Computed values

With rVV10, we obtain for rocksalt titanium(III) nitride (remark: the same as without the splitting, since it is a metal in rVV10) a highest zone-center phonon frequency with LO-TO splitting of 496 1/cm.

Experimentally, KCl (Fm-3m) has a zone-centre LO phonon of 211 cm⁻¹. Calculations on rock-salt KCl in Fm-3m with PBE+D3 yield a highest zone-center phonon frequency with LO-TO splitting of 210 1/cm and an ω_LO(Γ) of 210 1/cm.